r²SCAN run on NbSeO5 [P1] finished: calculated widest gap near the Fermi level = 3.154 eV, calculated gap between filled and empty levels = 3.154 eV